Calculated properties

Mg6MnRh5 [Cmmm, No. 65]
functional: DFT-r2SCAN
intraband plasma frequency: 4.07 eV
Fermi-surface rms average of v_F: 5.33 ×10⁵ m/s
bulk resistivity × electron mean free path: 16.9 ×10⁻¹⁶ Ω m²
minimum unscreened plasma frequency: 3.78 eV
largest intraband plasma frequency: 4.56 eV
resistivity × MFP along the best axis: 13.4 ×10⁻¹⁶ Ω m²

Zr6CoS2 [Pnnm, No. 58]
functional: DFT-r2SCAN
intraband plasma frequency: 2.55 eV
Fermi-surface rms average of v_F: 2.38 ×10⁵ m/s
bulk resistivity × electron mean free path: 20.6 ×10⁻¹⁶ Ω m²
minimum unscreened plasma frequency: 1.18 eV
largest intraband plasma frequency: 4.02 eV
resistivity × MFP along the best axis: 9.34 ×10⁻¹⁶ Ω m²

NbNi9Sb2 [P4/mmm, No. 123]
functional: DFT-r2SCAN
intraband plasma frequency: 2.25 eV
Fermi-surface rms average of v_F: 2.42 ×10⁵ m/s
bulk resistivity × electron mean free path: 27.1 ×10⁻¹⁶ Ω m²
minimum unscreened plasma frequency: 1.24 eV
largest intraband plasma frequency: 2.61 eV
resistivity × MFP along the best axis: 20.4 ×10⁻¹⁶ Ω m²

La8C8Cl5 [P2_1/c, No. 14]
functional: DFT-r2SCAN
intraband plasma frequency: 2.48 eV
Fermi-surface rms average of v_F: 4.28 ×10⁵ m/s
bulk resistivity × electron mean free path: 38.4 ×10⁻¹⁶ Ω m²
largest intraband plasma frequency: 3.87 eV
resistivity × MFP along the best axis: 17.4 ×10⁻¹⁶ Ω m²

Ag3Zn3Ga2 [C2/m]
functional: DFT-r2SCAN
intraband plasma frequency: 6.16 eV
Fermi-surface rms average of v_F: 10.5 ×10⁵ m/s
bulk resistivity × electron mean free path: 14.3 ×10⁻¹⁶ Ω m²
minimum unscreened plasma frequency: 5.59 eV
largest intraband plasma frequency: 6.44 eV
resistivity × MFP along the best axis: 13.4 ×10⁻¹⁶ Ω m²

ordered Ba0.375Ca0.625 [R-3m, No. 166]
functional: DFT-r2SCAN
intraband plasma frequency: 1.43 eV
Fermi-surface rms average of v_F: 2.19 ×10⁵ m/s
bulk resistivity × electron mean free path: 58.2 ×10⁻¹⁶ Ω m²
minimum unscreened plasma frequency: 0.34 eV
largest intraband plasma frequency: 1.74 eV
resistivity × MFP along the best axis: 39.8 ×10⁻¹⁶ Ω m²

FePd4ZnGa2 [P4/mmm, No. 123]
functional: DFT-r2SCAN
intraband plasma frequency: 4.84 eV
Fermi-surface rms average of v_F: 5.70 ×10⁵ m/s
bulk resistivity × electron mean free path: 13.2 ×10⁻¹⁶ Ω m²
minimum unscreened plasma frequency: 3.21 eV
largest intraband plasma frequency: 5.48 eV
resistivity × MFP along the best axis: 10.9 ×10⁻¹⁶ Ω m²

NiPdPt [Cmcm, No. 63]
functional: DFT-r2SCAN
intraband plasma frequency: 5.17 eV
Fermi-surface rms average of v_F: 4.21 ×10⁵ m/s
bulk resistivity × electron mean free path: 9.93 ×10⁻¹⁶ Ω m²
minimum unscreened plasma frequency: 4.39 eV
largest intraband plasma frequency: 6.33 eV
resistivity × MFP along the best axis: 6.69 ×10⁻¹⁶ Ω m²

ScPdPt6 [P4/mmm, No. 123]
functional: DFT-r2SCAN
intraband plasma frequency: 5.15 eV
Fermi-surface rms average of v_F: 3.89 ×10⁵ m/s
bulk resistivity × electron mean free path: 7.96 ×10⁻¹⁶ Ω m²
minimum unscreened plasma frequency: 4.39 eV
largest intraband plasma frequency: 5.49 eV
resistivity × MFP along the best axis: 7.28 ×10⁻¹⁶ Ω m²

ScMgZr2O [P4/mmm, No. 123]
functional: DFT-r2SCAN
intraband plasma frequency: 3.48 eV
Fermi-surface rms average of v_F: 3.90 ×10⁵ m/s
bulk resistivity × electron mean free path: 17.3 ×10⁻¹⁶ Ω m²
minimum unscreened plasma frequency: 3.18 eV
largest intraband plasma frequency: 4.01 eV
resistivity × MFP along the best axis: 13.2 ×10⁻¹⁶ Ω m²

ScNiPtGa [P-6m2, No. 187]
functional: DFT-r2SCAN
intraband plasma frequency: 4.58 eV
Fermi-surface rms average of v_F: 4.35 ×10⁵ m/s
bulk resistivity × electron mean free path: 11.3 ×10⁻¹⁶ Ω m²
minimum unscreened plasma frequency: 3.58 eV
largest intraband plasma frequency: 5.01 eV
resistivity × MFP along the best axis: 9.50 ×10⁻¹⁶ Ω m²

BaIrZn2 [Cmcm, No. 63]
functional: DFT-r2SCAN
intraband plasma frequency: 3.91 eV
Fermi-surface rms average of v_F: 4.54 ×10⁵ m/s
bulk resistivity × electron mean free path: 16.3 ×10⁻¹⁶ Ω m²
minimum unscreened plasma frequency: 2.77 eV
largest intraband plasma frequency: 4.76 eV
resistivity × MFP along the best axis: 12.3 ×10⁻¹⁶ Ω m²

LaScPd3 [P2_1/c, No. 14]
functional: DFT-r2SCAN
intraband plasma frequency: 1.91 eV
Fermi-surface rms average of v_F: 2.35 ×10⁵ m/s
bulk resistivity × electron mean free path: 34.9 ×10⁻¹⁶ Ω m²
minimum unscreened plasma frequency: 1.64 eV
largest intraband plasma frequency: 2.20 eV
resistivity × MFP along the best axis: 28.7 ×10⁻¹⁶ Ω m²

CuSn4 [P4/mmm, No. 123]
functional: DFT-r2SCAN
intraband plasma frequency: 8.72 eV
Fermi-surface rms average of v_F: 12.4 ×10⁵ m/s
bulk resistivity × electron mean free path: 8.49 ×10⁻¹⁶ Ω m²
minimum unscreened plasma frequency: 8.61 eV
largest intraband plasma frequency: 8.96 eV
resistivity × MFP along the best axis: 8.28 ×10⁻¹⁶ Ω m²

YBi3 [Pmm2, No. 25]
functional: r2SCAN+rVV10
intraband plasma frequency: 2.04 eV
Fermi-surface rms average of v_F: 8.16 ×10⁵ m/s
bulk resistivity × electron mean free path: 108 ×10⁻¹⁶ Ω m²
minimum unscreened plasma frequency: 1.34 eV
largest intraband plasma frequency: 2.83 eV
resistivity × MFP along the best axis: 70.8 ×10⁻¹⁶ Ω m²

Hg2PaBr5 [I4/mmm, No. 139]
functional: r2SCAN+rVV10
intraband plasma frequency: 1.88 eV
Fermi-surface rms average of v_F: 2.04 ×10⁵ m/s
bulk resistivity × electron mean free path: 83.8 ×10⁻¹⁶ Ω m²
minimum unscreened plasma frequency: 0.28 eV
largest intraband plasma frequency: 3.22 eV
resistivity × MFP along the best axis: 30.0 ×10⁻¹⁶ Ω m²

Zr3Fe8Co [R3m, No. 160]
functional: DFT-r2SCAN
intraband plasma frequency: 2.53 eV
Fermi-surface rms average of v_F: 2.13 ×10⁵ m/s
bulk resistivity × electron mean free path: 19.2 ×10⁻¹⁶ Ω m²
minimum unscreened plasma frequency: 2.17 eV
largest intraband plasma frequency: 2.69 eV
resistivity × MFP along the best axis: 17.8 ×10⁻¹⁶ Ω m²

ScVAs [Pnma, No. 62]
functional: DFT-r2SCAN
intraband plasma frequency: 2.48 eV
Fermi-surface rms average of v_F: 2.72 ×10⁵ m/s
bulk resistivity × electron mean free path: 22.5 ×10⁻¹⁶ Ω m²
minimum unscreened plasma frequency: 1.80 eV
largest intraband plasma frequency: 3.15 eV
resistivity × MFP along the best axis: 13.3 ×10⁻¹⁶ Ω m²

Fe2PtO [C2]
functional: DFT-r2SCAN
intraband plasma frequency: 2.61 eV
Fermi-surface rms average of v_F: 3.50 ×10⁵ m/s
bulk resistivity × electron mean free path: 30.1 ×10⁻¹⁶ Ω m²
minimum unscreened plasma frequency: 2.17 eV
largest intraband plasma frequency: 3.31 eV
resistivity × MFP along the best axis: 19.6 ×10⁻¹⁶ Ω m²

TaMo2B2 [P4/mbm, No. 127]
functional: DFT-r2SCAN
intraband plasma frequency: 5.04 eV
Fermi-surface rms average of v_F: 4.83 ×10⁵ m/s
bulk resistivity × electron mean free path: 10.4 ×10⁻¹⁶ Ω m²
minimum unscreened plasma frequency: 4.55 eV
largest intraband plasma frequency: 5.27 eV
resistivity × MFP along the best axis: 10.3 ×10⁻¹⁶ Ω m²

Ta6CrGa2 [P-62m, No. 189]
functional: DFT-r2SCAN
intraband plasma frequency: 3.86 eV
Fermi-surface rms average of v_F: 3.58 ×10⁵ m/s
bulk resistivity × electron mean free path: 12.5 ×10⁻¹⁶ Ω m²
minimum unscreened plasma frequency: 2.43 eV
largest intraband plasma frequency: 5.73 eV
resistivity × MFP along the best axis: 6.07 ×10⁻¹⁶ Ω m²

YNiRh [Imma, No. 74]
functional: DFT-r2SCAN
intraband plasma frequency: 3.80 eV
Fermi-surface rms average of v_F: 3.05 ×10⁵ m/s
bulk resistivity × electron mean free path: 11.5 ×10⁻¹⁶ Ω m²
minimum unscreened plasma frequency: 3.54 eV
largest intraband plasma frequency: 3.96 eV
resistivity × MFP along the best axis: 10.1 ×10⁻¹⁶ Ω m²

Y6Ru5Ga [Immm, No. 71]
functional: DFT-r2SCAN
intraband plasma frequency: 3.82 eV
Fermi-surface rms average of v_F: 5.74 ×10⁵ m/s
bulk resistivity × electron mean free path: 20.2 ×10⁻¹⁶ Ω m²
minimum unscreened plasma frequency: 3.47 eV
largest intraband plasma frequency: 4.21 eV
resistivity × MFP along the best axis: 17.0 ×10⁻¹⁶ Ω m²

HfTe [P-6m2, No. 187]
functional: DFT-r2SCAN
intraband plasma frequency: 0.92 eV
Fermi-surface rms average of v_F: 2.90 ×10⁵ m/s
bulk resistivity × electron mean free path: 206 ×10⁻¹⁶ Ω m²
minimum unscreened plasma frequency: 0.85 eV
largest intraband plasma frequency: 1.05 eV
resistivity × MFP along the best axis: 187 ×10⁻¹⁶ Ω m²